{"formula": "In4AlN5", "sg": "C2/m", "xc": "MACE-MPA-0+D3(BJ) (machine-learned potential)", "volume of the unit cell [Å³]": 236.3, "number of formula units Z": 2, "volume per atom [Å³]": 11.81}
{"formula": "Y3V4O12", "sg": "P21", "xc": "r²SCAN", "volume of the unit cell (38 atoms) [Å³]": 428.3}
{"formula": "Sn2Si3Ge5", "sg": "R3m", "xc": "GGA-PBEsol", "volume of the unit cell (hexagonal axes) [Å³]": 721.6, "number of formula units Z": 3}
{"formula": "YCuS2", "sg": "P3m1", "xc": "LDA", "volume of the unit cell (4 atoms) [Å³]": 75.70}